Calculated properties

Formula & Symmetry & Case & Theory & Remark & Result \\
\hline
C$_4$H$_6$N$_2$S$_2$Ge & Pmmn, orthorhombic & - & HSE06+D3 & - & calculated direct band gap 4.645 eV \\
Sr5B4TeO14 & P4/mnc & - & HSE06 & - & magnetic moment per atom 0.00 μ_B/atom \\
PtSc$_3$ & Pnma, orthorhombic & - & r²SCAN & - & N(E$_F$) including spin-orbit coupling 1.12 per eV per atom; cohesive energy including spin-orbit coupling 5.06 eV per atom \\
tetragonal garnet calcium metagermanate & - & Cr substitutional on Ge, 4a site, fractional coordinates 0, 0.25, 0.12, growth limit where the defect forms most readily & r2SCAN with HSE06 band edges & further charges may be stable & defect formation energy of the +2 charge state for E$_F$ at the valence band edge -3.86 eV \\